crystal  symmetry  case  measured  method  result
hexagonal TaNbC2  P-6m2  -  -  PBEsol+DMFT  Sommerfeld coefficient γ 3.488 mJ/(mol K²)
ZnRuGa  Pmmm  on the lattice of MgRuGa  -  PBEsol+DMFT  Sommerfeld coefficient γ 4.371 mJ/(mol K²)
orthorhombic Ti3MoSn2  Cmmm  -  -  DFT (r2SCAN)  E_above_hull 62 meV per atom; energy of cohesion 4.68 eV atom⁻¹; electronic density of states at the Fermi level N(E_F) 0.55 per eV per atom; bare Sommerfeld coefficient 7.80 mJ/(mol K²); ρ 7.44 g/cm3; spin-orbit-corrected formation energy per atom -0.309 eV atom⁻¹
Au2NiSn  R3m  +5.4% shear strain between [1-100] and [0001]  -  PBEsol+DMFT  Sommerfeld coefficient γ 7.144 mJ/(mol K²)
tetragonal Ca2Pd4InAs3  P-4m2  -  -  DFT (r2SCAN)  E_above_hull 80 meV per atom; energy of cohesion 3.93 eV atom⁻¹; electronic density of states at the Fermi level N(E_F) 0.49 per eV per atom; bare Sommerfeld coefficient 11.6 mJ/(mol K²); ρ 7.18 g/cm3
cubic TiPdNiGa  F-43m  -  -  DFT (r2SCAN)  lowest Γ-point phonon frequency excluding acoustic modes (imaginary reported as negative) 90.05 1/cm; average linear thermal expansion coefficient at 300 K 13.49 ppm/°C; Grüneisen coefficient at a temperature of 300 K 2.460; C_p at 300 K 99.76 J/(mol K); S at 298.15 K 149.28 J/(mol K)
tetragonal VTcGa  P4/mmm  double counting: fixed, bands: pbesol, kelvin: 600  -  PBEsol+DMFT at 600 K with a fixed double counting  magnetic-ion share of the DMFT DOS at the gap edge where that share is smaller (0 if gapless or if a wide band sets the gap) 0.00 %; electronic heat capacity coefficient by DMFT 11.49 mJ/(mol K²)
monoclinic Ag3TcI2Cl6  C2/m  -  -  r2SCAN+rVV10  E_above_hull 24 meV per atom; energy of cohesion 2.94 eV atom⁻¹; electronic density of states at the Fermi level N(E_F) 0.36 per eV per atom; bare Sommerfeld coefficient 10.2 mJ/(mol K²); ρ 4.83 g/cm3; spin-orbit-corrected formation energy per atom -0.697 eV atom⁻¹
Hf3Pt12Zn  P4/mmm  -  -  DFT (r2SCAN)  E_above_hull 0.0 meV per atom; energy of cohesion 6.52 eV atom⁻¹; electronic density of states at the Fermi level N(E_F) 0.42 per eV per atom; bare Sommerfeld coefficient 16.0 mJ/(mol K²); ρ 19.39 g/cm3; spin-orbit-corrected formation energy per atom -0.951 eV atom⁻¹
NbO  Pm-3m  -1% uniaxial strain along [111]  unstrained NbO (ordered defect NaCl, Pm-3m): Sommerfeld coefficient 2.48 mJ/(mol K²)  PBEsol+DMFT  Sommerfeld coefficient γ 2.536 mJ/(mol K²)
monoclinic La3Zn2Al4  C2/m  -  -  DFT (r2SCAN)  E_above_hull 38 meV per atom; energy of cohesion 3.70 eV atom⁻¹; electronic density of states at the Fermi level N(E_F) 0.58 per eV per atom; bare Sommerfeld coefficient 12.33 mJ/(mol K²); ρ 4.97 g/cm3
La2RhPd3Si4  P-4m2  -  -  DFT (r2SCAN)  E_above_hull 39 meV per atom; energy of cohesion 5.39 eV atom⁻¹; electronic density of states at the Fermi level N(E_F) 0.52 per eV per atom; bare Sommerfeld coefficient 12.2 mJ/(mol K²); ρ 7.44 g/cm3
Y2CoAl4Ge2  -  (001) film, about 10 Å thick (on the ordered crystal's own axes), with Sc for the outermost Y  -  PBEsol+DMFT  Sommerfeld coefficient γ 17.442 mJ/(mol K²)
hexagonal Tl5Ca3Br12  P-62m  -  -  r2SCAN+rVV10  E_above_hull 30 meV per atom; energy of cohesion 3.33 eV atom⁻¹; electronic density of states at the Fermi level N(E_F) 0.34 per eV per atom; bare Sommerfeld coefficient 16.2 mJ/(mol K²); ρ 5.41 g/cm3; spin-orbit-corrected formation energy per atom -1.472 eV atom⁻¹
Ca4Sn3GeN8  R-3m  -  -  DFT (r2SCAN)  vibrational entropy S_vib at T = 50 K 13 J/(mol K); vibrational entropy S_vib at T = 100 K 67 J/(mol K); vibrational entropy S_vib at T = 200 K 198 J/(mol K); vibrational entropy S_vib at T = 298 K 312 J/(mol K); vibrational entropy S_vib at T = 600 K 557 J/(mol K); vibrational entropy S_vib at T = 1000 K 754 J/(mol K)
monoclinic BaZn2(AsO4)2  P21/c  -  -  r2SCAN, harmonic, at constant volume  harmonic vibrational heat capacity at 298 K calculated with r2SCAN 243 J/(mol K)
CaRhO  P42/mmc  -  -  PBEsol+DMFT  Sommerfeld coefficient γ 12.498 mJ/(mol K²)
orthorhombic Sc5Ga2  Ibam  -  -  DFT (r2SCAN)  E_above_hull 66 meV per atom; energy of cohesion 4.09 eV atom⁻¹; electronic density of states at the Fermi level N(E_F) 0.94 per eV per atom; bare Sommerfeld coefficient 15.54 mJ/(mol K²); ρ 4.03 g/cm3
BaLaAu2  P21/m  -  -  DFT (r2SCAN)  E_above_hull 43 meV per atom; energy of cohesion 4.00 eV atom⁻¹; electronic density of states at the Fermi level N(E_F) 0.89 per eV per atom; bare Sommerfeld coefficient 8.36 mJ/(mol K²); ρ 9.24 g/cm3; spin-orbit-corrected formation energy per atom -0.814 eV atom⁻¹
tetragonal Pt2AuIn2  P4/mbm  -  -  DFT (r2SCAN)  E_above_hull 69 meV per atom; energy of cohesion 4.35 eV atom⁻¹; electronic density of states at the Fermi level N(E_F) 0.33 per eV per atom; bare Sommerfeld coefficient 3.85 mJ/(mol K²); ρ 14.62 g/cm3; spin-orbit-corrected formation energy per atom -0.397 eV atom⁻¹
EuHCl  P4/nmm  -  -  DFT (r2SCAN)  vibrational entropy S_vib at T = 50 K 10.8 J/(mol K); vibrational entropy S_vib at T = 100 K 31.8 J/(mol K); vibrational entropy S_vib at T = 200 K 61.8 J/(mol K); vibrational entropy S_vib at T = 298 K 82.2 J/(mol K); vibrational entropy S_vib at T = 600 K 125.1 J/(mol K); vibrational entropy S_vib at T = 1000 K 160.5 J/(mol K)
tetragonal MgNiGa5  P4/mmm  -  -  PBEsol+DMFT  Sommerfeld coefficient γ 7.399 mJ/(mol K²)
La2Pd9Sb3  Cmcm  -  -  DFT (r2SCAN)  E_above_hull 0.0 meV per atom; energy of cohesion 4.51 eV atom⁻¹; electronic density of states at the Fermi level N(E_F) 0.45 per eV per atom; bare Sommerfeld coefficient 14.8 mJ/(mol K²); ρ 9.99 g/cm3; spin-orbit-corrected formation energy per atom -0.765 eV atom⁻¹
cubic NaB6  Pm-3m  -  -  r2SCAN, harmonic, at constant volume  harmonic vibrational heat capacity at 298 K calculated with r2SCAN 101.5 J/(mol K)